Computed values

formula & symmetry & method & result \\
\hline
Rh4Sb3AsSe4 & R3 & r²SCAN & unit-cell volume (hexagonal axes) 703.3 Å³; number of atoms in the cell 36; volume per atom 19.54 Å³ \\
C15 uranium dialuminide & - & AM05 & conventional cell volume (24 atoms) 437.5 Å³; volume per atom 18.23 Å³ \\
monoclinic YGaCu$_{2}$Te$_{4}$ & No. 10 & r2SCAN+D3(BJ)-ATM & volume of the conventional unit cell (8 atoms) 214.4 Å³ \\
rhombohedral Mg$_{5}$S$_{4}$Te & No. 160 & MACE-MPA-0+D3(BJ) (machine-learned potential) & unit cell volume (hexagonal axes) 729.4 Å³; number of atoms in the cell 30 \\
rhombohedral Li$_{5}$Sb & No. 155 & PBE & unit-cell volume (hexagonal axes, Z = 3) 331.0 Å³ \\
orthorhombic KGd(CO$_{3}$)F$_{2}$ & No. 70 & r²SCAN & unit cell volume (Z = 16) 1704 Å³; volume per atom 13.31 Å³ \\
orthorhombic LaCrSe$_{3}$ & No. 62 & r²SCAN & unit cell volume 456.2 Å³; number of atoms in the cell 20 \\
tetragonal SiGeC$_{2}$ & No. 115 & r²SCAN & conventional cell volume 44.69 Å³; number of atoms in the cell 4; volume per atom 11.17 Å³ \\